DFT results

Crystal	Space group	Method	Result
NbCaBa2S6	#12	r2SCAN	unit cell volume (20 atoms) 517.7 Å³; volume per atom 25.88 Å³
NaAsSeTe	P3m1	PET-OMat-S (machine-learned potential)	unit cell volume 138.7 Å³; number of formula units Z 1
C12H11CdN9O3	#5	r²SCAN+rVV10	unit cell volume (144 atoms) 1581 Å³
Mn5CuNa4O10	#12	r2SCAN	unit cell volume (Z = 2) 421.6 Å³; volume per atom 10.54 Å³
TaLaCa2O6	#148	r²SCAN+SOC	unit cell volume (hexagonal axes, 30 atoms) 433.3 Å³
Rb3CsTeHI	#44	r2SCAN	unit cell volume 603.7 Å³; number of formula units Z 2
BaSi2	#141	r2SCAN	unit cell volume 310.0 Å³; number of atoms in the cell 12; volume per atom 25.83 Å³
CdO	#225	r2SCAN	unit cell volume (Z = 4) 105.5 Å³